| compound | expt. | functional | remark | result |
|---|---|---|---|---|
| orthorhombic indium(I) bromide (111)/tetragonal copper gallium sulfide (110) | - | r2SCAN+rVV10 with HSE06 band edges | - | valence offset (film less substrate) 0.476 eV; conduction offset (film less substrate) -0.402 eV |
| tetragonal bismuth oxyselenide (103)/cubic strontium titanate (110) | - | r2SCAN+rVV10 with HSE06 band edges | - | valence offset (film less substrate) 1.68 eV |
| I4/mmm La2O2Te(103) on P63/mmc BaAgP(0001) | - | r2SCAN+rVV10 with HSE06 band edges | - | valence offset (film less substrate) -2.39 eV; conduction offset (film less substrate) -0.512 eV |
| P-4m2 Ga2AsP(100) [zincblende (110)] on Pnma Sb2S3(101), fit 3 | - | r2SCAN+rVV10 with HSE06 band edges | - | valence offset (film less substrate) 1.52 eV; conduction offset (film less substrate) 1.49 eV |
| silicon carbide (100) [F-43m]/orthorhombic Sr3GeO(010) | - | r2SCAN+rVV10 with HSE06 band edges | - | valence offset (film less substrate) -1.27 eV; conduction offset (film less substrate) 0.29 eV |
| tetragonal CdZnTe2(112) [zincblende (110)]/cubic indium arsenide (110), coincidence cell 2 | - | r2SCAN+rVV10 | not checked against measurements | valence offset (film less substrate) -0.01 eV; conduction offset (film less substrate) 1.08 eV |
| trigonal BaMg2P2(0001)/trigonal MgAl2C2(0001), coincidence cell 2 | - | r2SCAN+rVV10 with HSE06 band edges | - | valence offset (film less substrate) -0.547 eV; conduction offset (film less substrate) -1.32 eV |
| F-43m ScNiSb(100) on P4/nmm Bi2OS2(001) | - | r2SCAN+rVV10 with HSE06 band edges | - | valence offset (film less substrate) 1.28 eV; conduction offset (film less substrate) 0.704 eV |
| anti-Ruddlesden–Popper Ca4Bi2O(001)/orthorhombic dicalcium germanide (100) | - | r2SCAN+rVV10 with HSE06 band edges | - | valence offset (film less substrate) 0.532 eV; conduction offset (film less substrate) 0.760 eV |
| titanium dioxide (110) [P4_2/mnm]/monoclinic tantalum pentoxide (110) | - | r2SCAN+rVV10 with HSE06 band edges | - | valence offset (film less substrate) -0.639 eV; conduction offset (film less substrate) -1.95 eV |
| hexagonal sodium phosphide (10-11)/chalcopyrite silver gallium telluride (103) | - | r2SCAN+rVV10 with HSE06 band edges | - | valence offset (film less substrate) -0.06 eV; conduction offset (film less substrate) 0.04 eV |
| monoclinic Ba2Bi2O5(100)/orthorhombic copper cadmium germanium sulfide (010) | - | r2SCAN+rVV10 with HSE06 band edges | - | valence offset (film less substrate) -0.647 eV; conduction offset (film less substrate) 0.385 eV |
| tetragonal InGaAs2(112) [zincblende (110)]/tetragonal zinc tin arsenide (110), coincidence cell 2 | - | r2SCAN+rVV10 with HSE06 band edges | not checked against measurements | valence offset (film less substrate) 0.01 eV; conduction offset (film less substrate) -0.08 eV |
| orthorhombic germanium monosulfide (100)/cubic boron arsenide (110) | - | r2SCAN+rVV10 with HSE06 band edges | - | valence offset (film less substrate) -0.39 eV; conduction offset (film less substrate) -0.45 eV |
| tin selenide (010) [Cmcm]/cubic cadmium sulfide (100) | - | r2SCAN+rVV10 with HSE06 band edges | - | valence offset (film less substrate) 1.33 eV; conduction offset (film less substrate) -0.29 eV |
| rock-salt magnesium oxide (100)/cubic argon(100) | - | r2SCAN+rVV10 with HSE06 band edges | - | valence offset (film less substrate) 5.01 eV; conduction offset (film less substrate) 1.29 eV |
| cubic indium phosphide (111)A/cubic gallium arsenide (111)B, coincidence cell 3 | the interface of InP with GaAs: conduction band offset = 0.43 eV (in size) | r2SCAN+rVV10 with HSE06 band edges | not checked against measurements | valence offset (film less substrate) -0.31 eV; conduction offset (film less substrate) -0.24 eV |
| tetragonal InGaP2(100) [zincblende (110)]/cubic cesium auride (100) | - | r2SCAN+rVV10 with HSE06 band edges | - | valence offset (film less substrate) 0.03 eV; conduction offset (film less substrate) 0.74 eV |
| Fm-3m ZrO2(111) on I-42d MgGeAs2(100) | - | r2SCAN+rVV10 with HSE06 band edges | - | valence offset (film less substrate) -3.29 eV; conduction offset (film less substrate) 0.188 eV |
| tetragonal calcium hydride chloride (001)/cubic barium stannate (100) | - | r2SCAN+rVV10 with HSE06 band edges | - | valence offset (film less substrate) -0.585 eV; conduction offset (film less substrate) 1.75 eV |
| zinc-blende aluminum antimonide (110)/tetragonal CdZnTe2(112) [zincblende (110)] | - | HSE | not checked against measurements | valence offset (film less substrate) 0.36 eV; conduction offset (film less substrate) 0.38 eV |
| P-3m1 Hf2N2S(01-11) on P2/c Lu2WO6(001) | - | r2SCAN+rVV10 with HSE06 band edges | - | valence offset (film less substrate) 2.84 eV; conduction offset (film less substrate) -0.149 eV |
| hexagonal thallium indium disulfide (10-10)/rhombohedral NaInS2(10-14), coincidence cell 3 | - | r2SCAN+rVV10 with HSE06 band edges | - | valence offset (film less substrate) 0.747 eV; conduction offset (film less substrate) -1.27 eV |
| tetragonal silver orthosilicate (110)/trirutile magnesium tantalate (101) | - | r2SCAN+rVV10 with HSE06 band edges | - | valence offset (film less substrate) 2.35 eV; conduction offset (film less substrate) -0.30 eV |